DFT results

Compound, Space group, Theory, Result
PdYBaS3, Cmcm, r²SCAN, volume of the conventional unit cell 565.0 Å³; number of atoms in the cell 24
szomolnokite (FeSO4·H2O), -, "PBEsol, at 300 K with vibrations, on the crystal relaxed again in that", unit-cell volume (Z = 4) 365.8 Å³; volume per atom 10.16 Å³
PtPr, Pnma, r2SCAN+rVV10, unit-cell volume 194.0 Å³; number of atoms in the cell 8
SnPbAg2O4, P-6m2, PET-OMat-S (machine-learned potential), unit-cell volume (Z = 1) 139.2 Å³
Cd2SSe, P4/mmm, PET-OMAD-S (machine-learned potential), conventional cell volume 84.33 Å³; number of formula units Z 1; volume per atom 21.08 Å³
AgAc4O7, C2/m, r²SCAN, unit-cell volume 415.7 Å³; number of atoms in the cell 24; volume per atom 17.32 Å³
MoIr2Zn, Cmmm, r²SCAN, unit cell volume (Z = 2) 113.6 Å³; volume per atom 14.20 Å³
Sc2ZnGeN4, I-42m, B1WC, unit cell volume 203.6 Å³; number of atoms in the cell 16